First-principles data

* SnPt3Ba2O12 (Cm, No. 8): DFT (r2SCAN) mass density 7.54 g/cm^3
* La8CuAu2 (C2/m): DFT (r2SCAN) bare conduction-electron plasma energy Ep 2.48 eV, minimum unscreened ħω_p over polarizations 2.24 eV, lowest volume plasmon energy Ep 10.87 eV, plasmonic figure of merit −ε′/ε″ at 633 nm 0.55, αs (opaque sample) 33 %, luminous transmittance T_lum for a 10 nm thin film 22 %
* CuPt2Ni2 (Immm, No. 71): r2SCAN + spin-orbit coupling μ_orb of Ni (spins ∥ b) 0.034 Bohr magnetons
* CuGaTe2 (Pm), +1.6% biaxial strain in the (001) plane: r2SCAN+D3(BJ) E_strained − E_unstrained 3.061 meV/atom, average in-plane stress (σxx + σyy)/2 (tensile > 0) 1.218 GPa
* Au6Ag (R-3, No. 148): DFT (r2SCAN) average interband ε₂ between 800 and 2500 nm 8.8
* (C6H8N2)(C6I2F4) (P-1, No. 2): r2SCAN+rVV10 2p orbital population per C atom (occupied states) 2.6, band center ε_2p − E_VBM of occupied C states -5.28 eV, 1s orbital population per H atom (occupied states) 0.7, band center ε_1s − E_VBM of occupied H states -5.40 eV, 2p orbital population per N atom (occupied states) 3.6, band center ε_2p − E_VBM of occupied N states -4.11 eV
* Ga6Ni10B (P-31m, No. 162): DFT (r2SCAN) size of the B NMR quadrupolar coupling CQ 0.532 MHz, position of the highest-frequency peak in the boron NQR spectrum 0.266 MHz
* Sc3B4S (P-6m2, No. 187): DFT (r2SCAN) V/N 12 Å3/atom
* PbSb2O6-type CaSb2O6: DFT (r2SCAN) lattice contribution to the thermal conductivity at 300 K, maximized over direction (Boltzmann equation, r2SCAN functional) 16.06 W/mK
* NbGa11La6O28 (C2, No. 5): DFT (r2SCAN) average Bader volume per La atom 18.8 Å³, average Bader volume per Ga atom 8.3 Å³, average Bader volume per Nb atom 8.9 Å³, average Bader volume per O atom 14.0 Å³
* Bi2Eu (Cmcm, No. 63): r2SCAN+rVV10 d ln μ/d ln V of the magnetic moment μ 0.02, inverse volume compressibility 42.6 GPa
* K2HgSnSe4 (I-42m), at 4 GPa: LDA (VWN) theoretical direct gap Eg,dir 1.534 eV